DFT results

DFT-r2SCAN gives Ir5Ni2Fe9 (space group P4/mmm) a G-modulus of 80 GPa and a Young modulus of 214 GPa.
RPA+ on r²SCAN's orbitals predicts that interstitial manganese diffusion in boron nitride (zinc-blende, neutral, unpaired electrons: 1) (remark: If the spin changes on the way, to 3 unpaired electrons, the barrier in r2SCAN could be as low as 1.60 eV; If the spin changes on the way, to 3 unpaired electrons, the barrier in HSE06 could be as low as 1.38 eV; this method missed its lab check) has a migration energy for three-dimensional diffusion of 2.22 eV.